Simulation summary

Crystal, Space group, Theory, Result
Sr4CuAg3Zn2, "Cm, No. 8", r2SCAN, unit cell volume 533.5 Å³; number of formula units Z 2; volume per atom 26.67 Å³
CsKBa4O5, "P2/m, No. 10", r2SCAN+rVV10, unit cell volume 501.6 Å³; number of formula units Z 2
In3CuS3Te2, "P-62m, No. 189", PBEsol, conventional cell volume (9 atoms) 302.3 Å³; volume per atom 33.58 Å³
Co2Si, "Fm-3m, No. 225", PBEsol, volume of the unit cell (12 atoms) 141.5 Å³; volume per atom 11.79 Å³
GaAlB2Sb4, Cm, SevenNet-0 (machine-learned potential), cell volume V 369.8 Å³; number of formula units Z 2; volume per atom 23.11 Å³
Ra2CmTaO6, "Fm-3m, No. 225", r2SCAN, volume of the unit cell 649.6 Å³; number of atoms in the cell 40; volume per atom 16.24 Å³
Ti2FeIr2PdGa2, P-4m2, r2SCAN, cell volume 111.1 Å³; number of formula units Z 1
Rb2PbBr4, C2/m, HSE06, conventional cell volume 551.3 Å³; number of formula units Z 2
HfPd6Zn, P4/mmm, r2SCAN, volume of the unit cell 121.5 Å³; number of formula units Z 1
Li2Te, "P4/nmm, No. 129", PBE, volume of the conventional unit cell (Z = 2) 128.9 Å³
CsCuFe2Se3S, Pc, r2SCAN, volume of the unit cell (Z = 2) 463.8 Å³
1T-HfS2, "P-3m1, No. 164", r2SCAN+D4, unit cell volume (Z = 1) 68.34 Å³; volume per atom 22.78 Å³
ScHf2B6, "P6/mmm, No. 191", WC, cell volume 88.15 Å³; number of formula units Z 1; volume per atom 9.794 Å³
ST12 Si, -, LDA, unit cell volume 211.5 Å³; number of atoms in the cell 12
Ta2O2N, "P1, No. 1", r2SCAN, cell volume 517.0 Å³; number of atoms in the cell 45; volume per atom 11.49 Å³
InGaN2, "Pmc21, No. 26", PBEsol, volume of the unit cell 106.3 Å³; number of atoms in the cell 8